orthorhombic TiPt2 (Immm)
functional: DFT (r2SCAN)
V/N: 15.2 Å³ per atom

tetragonal LaSmBiO2 (P4/mmm)
functional: MACE-MPA-0 (machine-learned potential)
V/N: 22.9 Å³ per atom

K3Sc3US8 (R-3m)
functional: r2SCAN+rVV10
V/N: 24.8 Å³ per atom

tetragonal RuBiAsO (P4/nmm)
functional: DFT (r2SCAN)
V/N: 17.6 Å³ per atom